DFT results

- rhombohedral LaMg$_2$Al$_9$ (space group #166): r2SCAN meta-GGA average atomic basin volume of lanthanum from Bader analysis 23.2 Å³, average atomic basin volume of magnesium from Bader analysis 7.5 Å³, average atomic basin volume of aluminum from Bader analysis 21.3 Å³
- orthorhombic TiPdGe (space group #62): r2SCAN meta-GGA (remark: metallic, and in good metals electrons carry most of the heat) K/μ 2.18, longitudinal speed of sound 5.72 km s⁻¹, sound velocity v$_T$ (shear mode) 3.05 km s⁻¹, average sound speed v$_{avg}$ 3.41 km s⁻¹, Debye characteristic temperature 407 K, minimum lattice thermal conductivity κ$_{min}$ 1.1 W/m-K
- trigonal Ni$_2$Ga$_2$Al (space group #164): HSE06 hybrid DFT near-Fermi-level density of states (DOS, window half-width ≈ 0.4 eV) 0.214 states/eV per atom
- La6PTe5 (space group C2/m): r2SCAN+rVV10 plasma frequency 2.94 eV, Fermi velocity v$_F$ (rms) 4.47 ×10⁵ m/s, interconnect figure of merit ρλ 26.5 ×10⁻¹⁶ Ω m², lowest free-carrier plasma energy 2.63 eV, ω$_p$,max 3.15 eV, figure of merit ρλ along the optimal transport axis 23.6 ×10⁻¹⁶ Ω m²
- Re (0001) [P6$_3$/mmc]/BaGeO$_3$ (001) [P2$_1$2$_1$2$_1$] Schottky contact: r2SCAN+rVV10 with HSE06 band edges (remark: this method failed a lab check: a barrier's change between two metals on one substrate) n-type Schottky barrier 0.208 eV, p-type Schottky barrier 5.30 eV
- tetragonal Ta$_2$MnRu (space group #123), (110) surface plane, film thickness 4.3 Å: r2SCAN meta-GGA net magnetic moment μ 0.3 Bohr magnetons per atom
- hexagonal Ba$_2$PtIn$_2$As$_3$ (space group #187): r2SCAN with spin-orbit coupling mean spin-splitting energy ⟨ΔE⟩ at E$_F$ (r²SCAN) 130 meV
- orthorhombic Sc$_4$SnBiN (space group #63): r2SCAN meta-GGA electric field gradient (EFG) V$_{zz}$ at nitrogen nuclei 2.03 ×10²¹ V/m², quadrupole asymmetry parameter for nitrogen 0.01, N quadrupolar coupling constant C$_Q$ (absolute value) 1.00 MHz, highest-frequency N NQR line 0.755 MHz